First-principles data

Compound & Functional & Result \\
\hline
palladium monotelluride (10-10)/barium magnesium tungstate (110) junction & r2SCAN+rVV10 & shortest distance across 2.01 Å; interface dipole 1.39 eV \\
Fd-3m Bi2Ru2O7(100) on Fm-3m SrTe(100) & r2SCAN+rVV10 & shortest distance across 2.36 Å; interface dipole 0.18 eV \\
P-3m1 TiTe2(0001) on P-4m2 Ga2AsP(100) [zincblende (110)] & r2SCAN+rVV10 & shortest distance across 3.25 Å; interface dipole 0.04 eV \\
P63/m Si3N4(10-10) on Fdd2 Au2O3(110) & r2SCAN+rVV10 & shortest distance across 1.30 Å; interface dipole -0.21 eV \\
R3m NiS(10-11) on P42/mnm TaO2(100) & r2SCAN+rVV10 & shortest distance across 1.96 Å \\
P-3m1 NiTe2(0001) on P63/mmc WS2(0001) & r2SCAN+rVV10 & shortest distance across 3.60 Å; interface dipole -0.06 eV \\
bismuth phosphate (10-10)/t-ZrO$_{2}$ (101) junction & r2SCAN+rVV10 & shortest distance across 2.03 Å \\
Ti$_{3}$AlN (110)/orthorhombic calcium stannate (001) junction & r2SCAN+rVV10 & shortest distance across 1.88 Å; interface dipole 0.66 eV \\